PBEsol+DMFT predicts that the (10-10) surface plane of FeTaB in P-62m (20.5 Å thick) has an electronic heat capacity coefficient γ of 5.748 mJ/(mol K²).
PBEsol+DMFT predicts that Al3Rh2 in P-3m1 has an electronic heat capacity coefficient γ of 7.160 mJ/(mol K²).
PBEsol+DMFT gives Ni3Cu3Co2 in Pm an electronic heat capacity coefficient γ of 149.84 mJ/(mol K²).
PBEsol+DMFT gives NbTe3 in Cmcm an electronic heat capacity coefficient γ of 4.544 mJ/(mol K²).
Experiment gives AlNi3 (Pm-3m) a Sommerfeld coefficient of 10.74 ×10⁻⁴ k_B/K per atom for AlNi3 (Cu3Au type, zero field, fit with spin-fluctuation term, low-temperature heat capacity). PBEsol+DMFT predicts that L12 AlNi3 has an electronic heat capacity coefficient γ of 20.984 mJ/(mol K²).
PBEsol+DMFT gives Ti5N in C2/c an electronic heat capacity coefficient γ of 11.862 mJ/(mol K²).
PBEsol+DMFT gives the (11-20) surface plane of Cu5NiPt2 in R3m (3.9 Å thick) an electronic heat capacity coefficient γ of 23.064 mJ/(mol K²).
PBEsol+DMFT predicts that Ni3Zn in I4/mmm has an electronic heat capacity coefficient γ of 28.028 mJ/(mol K²).
PBEsol+DMFT gives Ni6Pt3Pd in Pm an electronic heat capacity coefficient γ of 111.8 mJ/(mol K²).
PBEsol+DMFT predicts that Mn3Rh in Pm-3m (+0.75% biaxial strain in the (001) plane) has an electronic heat capacity coefficient γ of 47.36 mJ/(mol K²).
PBEsol+DMFT predicts that TiMoWAl in P4mm has an electronic heat capacity coefficient γ of 5.848 mJ/(mol K²).
PBEsol+DMFT gives Sr2Fe4GeP3 in Amm2 (+2.25% shear strain between [100] and [010]) an electronic heat capacity coefficient γ of 17.74 mJ/(mol K²).